{"formula": "orthorhombic KAgO2", "sg": "Pmmm", "xc": "r2SCAN+rVV10", "unit cell volume [Å³]": 60.88, "number of atoms in the cell": 4}
{"formula": "stannite Ag2CdGeSe4", "sg": "I-42m", "xc": "MACE-MPA-0 (machine-learned potential)", "unit cell volume (16 atoms) [Å³]": 440.2}
{"formula": "Zn2Mo3O8", "sg": "R-3m", "xc": "r²SCAN", "unit cell volume (hexagonal axes, 78 atoms) [Å³]": 899.3, "volume per atom [Å³]": 11.53}
{"formula": "rock salt AlN", "xc": "r²SCAN", "unit cell volume (8 atoms) [Å³]": 65.63}
{"formula": "monoclinic Rb4PtAsP", "sg": "C2/m", "xc": "r²SCAN", "unit cell volume [Å³]": 1094, "number of atoms in the cell": 28}
{"formula": "orthorhombic BaZnSnS4", "sg": "Ama2", "xc": "r2SCAN+rVV10", "unit cell volume (28 atoms) [Å³]": 745.4}
{"formula": "monoclinic Sc3In3AlN7", "sg": "Cm", "xc": "PET-MAD-S 1.6 (machine-learned potential)", "unit cell volume [Å³]": 320.0, "number of atoms in the cell": 28}
{"formula": "graphite (C)", "sg": "P63/mmc", "xc": "GFN1-xTB (tight binding)", "unit cell volume [Å³]": 34.18, "number of atoms in the cell": 4, "volume per atom [Å³]": 8.545}